Simulation summary

Calculations on AsP3 (Cm, no. 8) with r²SCAN+rVV10 yield an exfoliation energy of 26.0 meV/Å², an exfoliation energy of 99 meV/atom, a layer step in vacuum level of 0.30 eV, a layer thickness between outermost nuclei of 2.22 Å and a layer spacing in the crystal of 5.40 Å.

Calculations on CuAuBr2Cl2 (C2/c, no. 15) with r²SCAN+rVV10 yield an exfoliation energy of 11.3 meV/Å², an exfoliation energy of 50 meV/atom and an exfoliation energy from a better stacking of 15.6 meV/Å².

Calculations on HfTe2 (P-3m1) with r²SCAN+rVV10 yield an exfoliation energy of 19.9 meV/Å², an exfoliation energy of 91 meV/atom, a layer states at Fermi level of 0.14 per eV per atom, a layer band overlap of 0.04 eV and a layer work function of 4.82 eV.

With optB86b-vdW, we obtain for rhombohedral antimony telluride (R-3m, no. 166) an exfoliation energy of 24.9 meV/Å², a depth of a free layer's highest filled level below the vacuum's of 5.117 eV, a net moment of a free layer of 0 μB per nm², a calculated excess of a free layer's least direct gap over its band gap of 0.11 eV and a calculated excess of a free layer's band gap over the crystal's of 0.74 eV.

Calculations on YScC (C2/m, no. 12) with r²SCAN+rVV10 yield an exfoliation energy of 125.7 meV/Å², an exfoliation energy of 437 meV/atom, a layer states at Fermi level of 0.63 per eV per atom, a layer work function of 4.03 eV and a layer net moment of 0.11 μB per formula unit.

Calculations on aluminum monotelluride (AlTe) (P-3m1, no. 164) with r²SCAN+rVV10 yield an exfoliation energy of 14.1 meV/Å² and an exfoliation energy without the dispersion term of 2.2 meV/Å².

With r²SCAN+rVV10, we obtain for HgSbAs (C2/m, no. 12) an exfoliation energy of 35.2 meV/Å², an exfoliation energy of 110 meV/atom, a layer states at Fermi level of 0.32 per eV per atom, a layer work function of 3.97 eV and a layer thickness between outermost nuclei of 5.64 Å.

Calculations on MgGeS3 (P21/c, no. 14) with r²SCAN+rVV10 yield an exfoliation energy of 13.0 meV/Å², an exfoliation energy of 37 meV/atom, a layer ionisation energy of 6.93 eV, a layer electron affinity of 3.80 eV and a layer thickness between outermost nuclei of 7.90 Å.

Calculations on BiInSn2S5 (Cmc21) with r²SCAN+rVV10 yield an exfoliation energy of 47.5 meV/Å², an exfoliation energy of 134 meV/atom and an exfoliation energy without relaxing the layer of 60.6 meV/Å².

Calculations on SbS (Pbcn) with r²SCAN+D4 yield an exfoliation energy of 26.1 meV/Å² and an exfoliation energy without the dispersion term of 13.44 meV/Å².

With r²SCAN+rVV10, we obtain for GaAlS3 (P31c, no. 159) an exfoliation energy of 20.2 meV/Å² and an exfoliation energy without the dispersion term of 7.5 meV/Å².

With r²SCAN+rVV10, we obtain for C10H8N4O14SYb2 (C2/c, no. 15) an exfoliation energy of 45.6 meV/Å², an exfoliation energy of 49 meV/atom and a layer ionisation energy of 6.18 eV.

Calculations on NbPd2Se3 (P21/m) with r²SCAN+rVV10 yield an exfoliation energy of 24.9 meV/Å², an exfoliation energy of 84 meV/atom, a layer states at Fermi level of 0.38 per eV per atom, a layer work function of 5.32 eV and a layer thickness between outermost nuclei of 3.73 Å.

Calculations on Si4B6O17 (C2, no. 5) with r²SCAN+rVV10 yield an exfoliation energy of 5.0 meV/Å².

With r²SCAN+rVV10, we obtain for ordered RhTeI0.5Br0.5 (Cm, no. 8) an exfoliation energy of 18.1 meV/Å², an exfoliation energy of 79 meV/atom and an exfoliation energy from a better stacking of 18.4 meV/Å².

Calculations on In2Sn2Se5 (C2/m) with r²SCAN+rVV10 yield an exfoliation energy of 18.2 meV/Å², an exfoliation energy of 57 meV/atom and a layer ionisation energy of 5.16 eV.

With rev-vdW-DF2, we obtain for PtRhSe2Cl2 (P21/m, no. 11) an exfoliation energy of 17.4 meV/Å².

Calculations on strontium monocarbide (SrC) (C2/m, no. 12) with r²SCAN+rVV10 yield an exfoliation energy of 59.4 meV/Å², an exfoliation energy of 227 meV/atom, an exfoliation energy from a better stacking of 60.5 meV/Å², a layer states at Fermi level of 0.48 per eV per atom and a layer work function of 3.41 eV.

Calculations on NiPSe4 (C2/m, no. 12) with r²SCAN+rVV10 yield an exfoliation energy of 21.1 meV/Å², an exfoliation energy of 71 meV/atom, an exfoliation energy from a better stacking of 23.0 meV/Å², a layer states at Fermi level of 0.32 per eV per atom and a layer work function of 5.13 eV.

With r²SCAN+rVV10, we obtain for tungstenite (tungsten disulfide) (P63/mmc, no. 194) an exfoliation energy of 22.8 meV/Å² and an exfoliation energy without the dispersion term of 2.04 meV/Å².

With r²SCAN+rVV10, we obtain for NbSe2 (C2/m) an exfoliation energy of 26.01 meV/Å².

Calculations on AuGeSe (Pbcn) with r²SCAN+D4 yield an exfoliation energy of 23.4 meV/Å² and an exfoliation energy without the dispersion term of 9.14 meV/Å².

Calculations on Ba3Te2 (R-3m, no. 166) with r²SCAN+rVV10 yield an exfoliation energy of 43.5 meV/Å², an exfoliation energy of 180 meV/atom and a layer ionisation energy of 2.67 eV.

Calculations on Mn3(SeO3)4 (P-1) with r²SCAN+U+rVV10 yield an exfoliation energy of 22.4 meV/Å² and an exfoliation energy without the dispersion term of 8.7 meV/Å².

Calculations on HfSe2S (P21/m, no. 11) with r²SCAN+rVV10 yield an exfoliation energy of 21.7 meV/Å², an exfoliation energy of 52 meV/atom and a layer ionisation energy of 5.76 eV.

With r²SCAN+rVV10, we obtain for BaGa (R-3m, no. 166) an exfoliation energy of 44.2 meV/Å², an exfoliation energy of 187 meV/atom, a layer states at Fermi level of 1.28 per eV per atom, a layer work function of 2.79 eV and a layer thickness between outermost nuclei of 4.66 Å.

With r²SCAN+rVV10, we obtain for CoMnSe4 (P2/m, no. 10) an exfoliation energy of 24.1 meV/Å², an exfoliation energy of 85 meV/atom, an exfoliation energy without relaxing the layer of 32.0 meV/Å², a layer states at Fermi level of 0.34 per eV per atom and a layer work function of 5.65 eV.

Calculations on AgVP2Se6 (P1, no. 1) with r²SCAN+rVV10 yield an exfoliation energy of 16.8 meV/Å², an exfoliation energy of 59 meV/atom, a layer ionisation energy of 5.66 eV and a layer electron affinity of 4.96 eV.

With r²SCAN+rVV10, we obtain for Bi3AsS6 (P21/m, no. 11) an exfoliation energy of 43.3 meV/Å², an exfoliation energy of 99 meV/atom and an exfoliation energy without relaxing the layer of 68.3 meV/Å².

Calculations on Hf4Te9 (R-3m, no. 166) with r²SCAN+rVV10 yield an exfoliation energy of 23.1 meV/Å² and an exfoliation energy without the dispersion term of 7.3 meV/Å².